Q: What does HSE give for MnRh2Ga (Fm-3m, #225) (remark: other calculations of this phase find no net moment)?
A: The net magnetic moment is 4.78 μB per formula unit.

Q: What does r2SCAN+U give for La4Co3FeO12 (P-1)?
A: The net magnetic moment is 9.0 μB per formula unit.

Task: estimate the r²SCAN result for anatase-type ZrO2.
Answer: net magnetic moment 0.00 μB per formula unit

Q: What does r2SCAN+rVV10 give for BaSi7P10 (P1)?
A: The net magnetic moment is 0.00 μB per formula unit.

Q: What does r2SCAN+rVV10 give for CuBe2GaSe4 (I-4)?
A: The net magnetic moment is 0.00 μB per formula unit.

Q: What does AM05 give for TaVSe5 (I4mm, #107) (remark: another spin order may be lower)?
A: The net magnetic moment is 0.75 μB per formula unit.

Q: What does r2SCAN+U give for K2Mn3V2O9 (P-3m1, #164) (remark: the magnetic order is undecided)?
A: The net magnetic moment is 5.00 μB per formula unit.

Task: estimate the r²SCAN result for HfReN3 (Cmcm, #63).
Answer: net magnetic moment 0.00 μB per formula unit

Q: What does PBE+U give for MnHgO2 (P63/mmc) (remark: another spin order may be lower)?
A: The net magnetic moment is 3.43 μB per formula unit.

Task: estimate the HSE result for kesterite Cu2MnGeS4.
Answer: net magnetic moment 0.00 μB per formula unit

Task: estimate the r²SCAN result for Cu2ZnSnSe2S2 (Fmm2, #42).
Answer: net magnetic moment 0.00 μB per formula unit

Q: What does r²SCAN give for Rb3CrS4 (Ccc2, #37)?
A: The net magnetic moment is 0.00 μB per formula unit.